Simulation summary

With HSE06, we obtain for Sr3Pd2O5 [Immm] a smallest vertical energy difference, up to 5 eV, between the electron band and the next band near the conduction band edge in HSE06 of 0.65 eV and a limited electron m*_DOS (HSE06) of 0.74 m0. With r²SCAN, we obtain for Y2Rh4SnGe3 [No. 115] a bare intraband plasma frequency ħω_p of 4.17 eV, a lowest principal unscreened plasma frequency of 3.47 eV, a position of the lowest plasmon resonance of 16.60 eV, a −ε1/ε2 at 633 nm of 0.26, a solar absorptance of an opaque sample of 42 % and a daylight transmittance of a 10 nm film of 33 %. With r²SCAN+rVV10, we obtain for PbInPuBr6 [No. 163] a size of the spin moment per plutonium atom with spin-orbit interaction included of 4.64 μB and a total spin moment M_spin with spin–orbit coupling (SOC) of 4.86 μB per formula unit. Calculations on GaAl6N3As4 [C2/m] with PET-OMat-S (machine-learned potential) yield an incompressibility of 76 GPa.